* ScIrCuSi₂ (scandium iridium copper silicide) (space group I4̄m2, no. 119): DFT-r2SCAN states at the Fermi level 0.59 per eV per atom
* YNbSn (space group P4/nmm): DFT-r2SCAN states at the Fermi level 0.40 per eV per atom
* LaYCo2 (space group Pmc21): DFT-r2SCAN states at the Fermi level 0.45 per eV per atom
* AsP (space group P3m1, no. 156): r2SCAN+rVV10 states at the Fermi level 0.071 per eV per atom